First-principles data

NaGaSiS<sub>4</sub> (space group Cmcm) by r2SCAN meta-GGA → ⟨q<sub>Bader</sub>⟩(Na) 0.87 e, ⟨q<sub>Bader</sub>⟩(Ga) 1.35 e, ⟨q<sub>Bader</sub>⟩(Si) 2.71 e, ⟨q<sub>Bader</sub>⟩(S) -1.23 e
Ag<sub>5</sub>Au<sub>6</sub>Ga intermetallic (space group Immm) by r2SCAN meta-GGA → ⟨q<sub>Bader</sub>⟩(Ag) 0.21 e, ⟨q<sub>Bader</sub>⟩(Au) -0.29 e, ⟨q<sub>Bader</sub>⟩(Ga) 0.70 e
MnCo<sub>2</sub> intermetallic (space group C2/m) by r2SCAN meta-GGA → ⟨q<sub>Bader</sub>⟩(Mn) 0.37 e, ⟨q<sub>Bader</sub>⟩(Co) -0.19 e
lithium neptunium vanadium selenide Li<sub>4</sub>Np<sub>3</sub>VSe<sub>8</sub> (space group R-3m) by r2SCAN meta-GGA → ⟨q<sub>Bader</sub>⟩(Li) 0.91 e, ⟨q<sub>Bader</sub>⟩(Np) 1.80 e, ⟨q<sub>Bader</sub>⟩(V) 1.28 e, ⟨q<sub>Bader</sub>⟩(Se) -1.29 e